crystal	symmetry	method	result
IrPd3Te6	#8	MACE-MPA-0 (machine-learned potential)	volume of the unit cell (20 atoms) 497.0 Å³; volume per atom 24.85 Å³
Nb3Ta2C5	#166	DFT (r2SCAN)	unit cell volume (hexagonal axes) 336.4 Å³; number of formula units Z 3
Al2GaMoNb4	#140	DFT (r2SCAN)	volume of the conventional unit cell 534.1 Å³; number of formula units Z 4
wurtzite HgTe	P63mc	PBE+D3	volume of the conventional unit cell 142.3 Å³; number of formula units Z 2
hexagonal Pt2Si	-	MACE-MPA-0 (machine-learned potential)	unit cell volume 133.3 Å³; number of atoms in the cell 9; volume per atom 14.81 Å³
MnRhCoGe	F-43m	MACE-MPA-0 (machine-learned potential)	conventional cell volume 209.7 Å³; number of formula units Z 4
AuAgMgGeS4	#82	PBEsol+D3(BJ)	cell volume 336.8 Å³; number of formula units Z 2
MgZr2Pd2	P42/mnm	DFT (r2SCAN)	volume of the unit cell (Z = 4) 386.2 Å³
PdAc	#225	DFT-PBE	cell volume V (Z = 4) 244.7 Å³; volume per atom 30.59 Å³
La5GeTe4	#87	r2SCAN+rVV10	conventional cell volume 664.4 Å³; number of atoms in the cell 20
Fe3PuB2	#191	MACE-MPA-0 (machine-learned potential)	unit cell volume (Z = 1) 66.47 Å³
Pt2Ni2SiGe3	Pm	DFT-PBE	unit cell volume 120.8 Å³; number of formula units Z 1
Ru4Ni5	I4/mmm	DFT-PBEsol	conventional cell volume 212.5 Å³; number of formula units Z 2
BiSb	#160	HISS	volume of the unit cell (hexagonal axes, Z = 3) 201.9 Å³
LaCuGa6	P4/mmm	SevenNet-l3i5 (machine-learned potential)	conventional cell volume 152.9 Å³; number of atoms in the cell 8
211 MAX phase AlCr2C	-	OFR2	volume of the conventional unit cell (8 atoms) 88.64 Å³
Au3Pd2La3	#63	DFT-PBEsol	conventional cell volume (32 atoms) 738.6 Å³
La3BN	P3m1	r2SCAN+rVV10	unit cell volume 127.0 Å³; number of atoms in the cell 5
Hg5Cu3	P4/mmm	DFT (r2SCAN)	cell volume (8 atoms) 145.1 Å³; volume per atom 18.14 Å³
GaSbO3	#148	rev-vdW-DF2	cell volume (hexagonal axes, 30 atoms) 453.9 Å³
Li2CaO2	Pnma	DFT (r2SCAN)	volume of the conventional unit cell (20 atoms) 198.6 Å³
PbAg	#221	DFT (LDA)	cell volume V 44.55 Å³; number of formula units Z 1
TaGaCaSrO6	#82	DFT (r2SCAN)	conventional cell volume (Z = 2) 239.4 Å³
NiK2H4	#139	AM05	unit cell volume (14 atoms) 181.1 Å³; volume per atom 12.93 Å³
SnZnLaH	#129	DFT (r2SCAN)	unit cell volume 155.0 Å³; number of atoms in the cell 8; volume per atom 19.38 Å³
PbSnGe2	#26	DFT (r2SCAN)	volume of the unit cell 241.7 Å³; number of formula units Z 2; volume per atom 30.21 Å³
AuW2	#139	PET-OMat-S (machine-learned potential)	unit-cell volume 99.21 Å³; number of atoms in the cell 6
Ta11BiY4O36	#2	r2SCANh	conventional cell volume (52 atoms) 644.8 Å³
MgGeAs2	I-42d	N12	conventional cell volume 387.5 Å³; number of atoms in the cell 16
TlLi2PO4	#121	DFT (r2SCAN)	unit cell volume 199.9 Å³; number of formula units Z 2; volume per atom 12.49 Å³
padmaite (BiPdSe)	-	DFT-PBEsol	volume of the unit cell 265.2 Å³; number of formula units Z 4
VTi2Si2	#127	PET-OMAD-S (machine-learned potential)	cell volume V 141.7 Å³; number of formula units Z 2